Calculated properties

[GGA-PBE] PrTaTe [P4/nmm] (remark: another spin order may be lower): total magnetic moment = 2.27 μB per formula unit
[GGA-PBEsol] FeF2 [Pbcn] (remark: not the ground state): magnetic moment = 4.00 μB/formula unit
[r2SCAN+rVV10] Y2MgPo4 [Pnma]: magnetic moment = 0.00 μB per formula unit
[r²SCAN] SrIr2In5 [Immm]: magnetic moment per formula unit = 0.00 μB
[r²SCAN] GaSiO2(BO3) [P2_1]: total spin moment = 0.00 μB/formula unit
[r2SCAN+rVV10] LiGaS2 [P3_121]: total spin moment = 0.00 μB/formula unit
[LDA] Mn2BiCl [P-6m2]: magnetic moment = 0.00 μB/formula unit
[HSE06] Ba3Ni2O6 [I4/mmm] (remark: other calculations of this phase find no net moment): total magnetic moment = 2.00 μB/formula unit
[r2SCAN+rVV10] MnSn2SbSe5 [Cmc2_1]: magnetic moment per formula unit = 0.00 μB
[r2SCAN+rVV10] Ho3SnSe2 [P-3m1] (remark: 4f moments left out): magnetic moment = 0.00 μB/formula unit
[r²SCAN] LiMg2Zn [Fm-3m]: magnetic moment = 0.00 μB/formula unit
[PBE+U] Na4MnAuO5 [Cmcm] (remark: another spin order may be lower): net moment = 4.00 μB/formula unit